First-principles data

gallane (GaH3) (Immm, #71) (using the AlH3 cell parameters) was studied in HSE06+D3(BJ), where its calculated band gap equals 0.0 eV.
Within r2SCAN, YIrIn4 (Pmma, #51) is found to have a unscreened plasma energy of free electrons of 2.27 eV, a lowest plasmon of 12.69 eV, a plasmonic quality −ε1/ε2 at 633 nm of 0.02, a sunlight absorbed by an opaque piece of 40 %, a daylight through a 10 nm film of 15 % and a width of hyperbolic range of 0.00 eV.